Calculated properties

## MgTi2Cu3 (P4/mmm)
r²SCAN+D3(BJ) results
conventional cell volume (6 atoms): 85.73 Å³

## TlInCl6 (R-3)
r²SCAN+rVV10 results
unit cell volume (hexagonal axes): 596.9 Å³
number of atoms in the cell: 24

## Zr2Ir (I4/mcm)
DFT-LDA results
conventional cell volume: 230.4 Å³
number of formula units Z: 4

## O3-LiCoO2
AM05 results
unit-cell volume (hexagonal axes, Z = 3): 95.28 Å³

## AgAu4Sb (P-6m2)
DFT (PBEsol) results
unit cell volume: 111.0 Å³
number of formula units Z: 1

## SrPdAg (Imma)
hybrid DFT (HSE06) results
cell volume: 267.3 Å³
number of atoms in the cell: 12

## CaZnGeAs2 (P-6m2)
DFT-LDA results
unit cell volume (10 atoms): 230.2 Å³
volume per atom: 23.02 Å³

## tetragonal SrC2 (I4/mmm)
DFT (PBEsol) results
cell volume V (6 atoms): 111.1 Å³